Computed values

With DFT-PBEsol, we obtain for A15 V₃Ge (#223) a volume of the conventional unit cell of 104.1 Å³, a number of atoms in the cell of 8 and a volume per atom of 13.01 Å³.

With r²SCAN+rVV10, we obtain for monoclinic PuB₂O₆ (#15) a volume of the conventional unit cell (36 atoms) of 445.7 Å³.

Calculations on cubic Ir₂₁B₆Sn₂ (#225) with DFT-r2SCAN yield a volume of the conventional unit cell (Z = 4) of 1519 Å³ and a volume per atom of 13.10 Å³.

Calculations on tetragonal GaCuBr₄ (#82) with DFT-r2SCAN (remark: doubtful: two programs disagree under PBEsol) yield a volume of the conventional unit cell of 357.2 Å³ and a number of formula units Z of 2.

Calculations on monoclinic AlNaSe₂ (#12) with PET-MAD-S 1.6 (machine-learned potential) yield a volume of the conventional unit cell of 492.3 Å³ and a number of atoms in the cell of 16.

Calculations on tetragonal ZnMgTl₂F₆ (#123) with DFT-r2SCAN yield a volume of the conventional unit cell of 137.9 Å³, a number of formula units Z of 1 and a volume per atom of 13.79 Å³.

Calculations on hexagonal Co₄Th₇Ge₃Si₆ (#174) with DFT-r2SCAN yield a volume of the conventional unit cell of 412.4 Å³, a number of formula units Z of 1 and a volume per atom of 20.62 Å³.

Calculations on monoclinic Zn₃Ba₂ (#12) with DFT-HSE06 yield a volume of the conventional unit cell (10 atoms) of 308.8 Å³ and a volume per atom of 30.88 Å³.

Calculations on T′-phase CuLa₂O₄ with DFT-HSE06 yield a volume of the conventional unit cell (14 atoms) of 200.3 Å³.

With PET-OMat-S (machine-learned potential), we obtain for tetragonal CoMo (#123) a volume of the conventional unit cell of 25.82 Å³ and a number of formula units Z of 1.

Calculations on tetragonal ZrSc₄N₅ (#87) with DFT-r2SCAN yield a volume of the conventional unit cell (Z = 2) of 229.8 Å³.

With MACE-MPA-0 (machine-learned potential), we obtain for tetragonal GaHg₂AuTe₄ (#82) a volume of the conventional unit cell (Z = 2) of 547.8 Å³.

With DFT-r2SCAN, we obtain for hexagonal Ni₁₅Ti₄Hf (#194) a volume of the conventional unit cell of 465.2 Å³ and a number of formula units Z of 2.

Calculations on orthorhombic Ti₃W (#65) with r²SCAN+SOC yield a volume of the conventional unit cell (Z = 2) of 133.2 Å³.

With PET-OMAD-S (machine-learned potential), we obtain for Ta3CN2 (Amm2) a volume of the conventional unit cell of 137.7 Å³ and a number of formula units Z of 2.

With DFT-r2SCAN, we obtain for trigonal Fe₂MgO₆ (#162) a volume of the conventional unit cell of 87.39 Å³ and a number of atoms in the cell of 9.

With DFT-PBEsol, we obtain for MoW3O12 (Cm) a volume of the conventional unit cell of 445.0 Å³, a number of atoms in the cell of 32 and a volume per atom of 13.91 Å³.

Calculations on monoclinic TiSc₂Rb₂S₆ (#12) with r²SCAN+rVV10 yield a volume of the conventional unit cell of 542.7 Å³, a number of atoms in the cell of 22 and a volume per atom of 24.67 Å³.

With DFT-r2SCAN, we obtain for tetragonal CuSmSb₂ (#129) a volume of the conventional unit cell of 194.6 Å³, a number of formula units Z of 2 and a volume per atom of 24.32 Å³.

Calculations on cubic FeMoV₂ (#216) with DFT-PBEsol yield a volume of the conventional unit cell of 202.5 Å³ and a number of formula units Z of 4.

With DFT-r2SCAN, we obtain for UFe2Al10 (Cmcm) a volume of the conventional unit cell of 798.2 Å³ and a number of formula units Z of 4.

Calculations on tetragonal Lu₂Si₂O₇ (#96) with DFT-r2SCAN yield a volume of the conventional unit cell (44 atoms) of 513.5 Å³ and a volume per atom of 11.67 Å³.

Calculations on tetragonal WCaBa₂O₆ (#87) with DFT-r2SCAN yield a volume of the conventional unit cell of 296.6 Å³ and a number of formula units Z of 2.

Calculations on orthorhombic PbZr₂La (#63) with DFT-PBEsol yield a volume of the conventional unit cell (Z = 4) of 437.1 Å³.